Calculated properties

[r2SCAN+rVV10] Au(100)/Ba3In2O6(001) interface: shortest film–substrate distance = 2.47 Å, interface dipole = 2.22 eV
[r2SCAN+rVV10] Fd-3m PrMg2(111) on Fm-3m ZrB12(111): ideal work of separation (W_sep) = 4.34 J/m^2, shortest film–substrate distance = 2.33 Å
[r2SCAN+rVV10] BiNaSn2Te4 (space group P4/mmm, No. 123), (110) face: workfunction = 4.34 eV
[r²SCAN] In2TeSe (space group P-6m2): net spin moment = 0.00 μ_B/atom
[r2SCAN with HSE06 band edges] rhombohedral BaO3Ti, Cu on the Ti site (Cu_Ti) (remark: further charges may be stable): number of unpaired electrons in the -1 charge state = 2, number of unpaired electrons in the -2 charge state = 1, number of unpaired electrons in the -3 charge state = 0.00
[GGA-PBEsol] BiO2SbSe (space group Cmmm, No. 65): formation enthalpy = -0.99 eV per atom
[r2SCAN+rVV10] CuO4V (space group Imma, No. 74), temp. 300 K: cutoff frequency for 50% of the phonon heat transport = 116 cm⁻¹, cutoff frequency for 90% of the phonon heat transport = 292 cm⁻¹
[r²SCAN] CaO5SiZr (space group C2/c, No. 15): shortest Si–O distance = 1.64 Å, shortest Zr–O distance = 2.01 Å, shortest Ca–O distance = 2.21 Å
[r²SCAN] FNa3O9Si3Sn (space group C2/m, No. 12), temp. 600 K: cutoff frequency for 50% of the phonon heat transport in 100 nm grains = 63 cm⁻¹, cutoff frequency for 90% of the phonon heat transport in 100 nm grains = 378 cm⁻¹
[r²SCAN] a-HfO2–NbTi interface (remark: a learned potential made the glass): metal work function after separation from the dielectric = 3.698 eV, work of adhesion W_ad for rigid separation = 3.885 J/m^2
[r²SCAN] CaCo2SbSi (space group I4mm, No. 107), +1.2% isotropic strain within the (001) plane: relative change in the (001) interplanar spacing = -1.294 %
[HSE] GaPd5 (space group Pmmn, No. 59): atomic volume = 14.7 Å³/atom
[r²SCAN] NaO12S3YZn (space group R3c, No. 161): ab-plane effective electron mass = 0.53 m_0, electron effective mass along c = 0.62 m_0
[r²SCAN] Ga2(TeO3)3·3H2O (space group R3c): distance to the convex hull = 15 meV/atom, cohesive energy per atom = 3.91 eV per atom, ρ = 4.67 g/cm^3, formation energy with SOC = -1.268 eV per atom
[r²SCAN] Ce2H4S (space group R-3m, No. 166): magnetic moment on the cerium atom = 0.91 μB
[GGA-PBEsol] GeO4Zr (space group Cmmm, No. 65), +1.5% isotropic strain within the (001) plane: lowest Γ-point phonon frequency excluding acoustic modes (imaginary reported as negative) = 140.4 cm⁻¹, directionally averaged lattice thermal conductivity κ_L at 300 K = 14.50 W m⁻¹ K⁻¹, directionally averaged lattice thermal conductivity at 300 K without isotope scattering = 14.69 W m⁻¹ K⁻¹